DFT results

At the r2SCAN level, Ni3RhSi8 in Pm-3m, no. 221 shows a unit cell volume of 161.2 Å³ and a number of atoms in the cell of 12.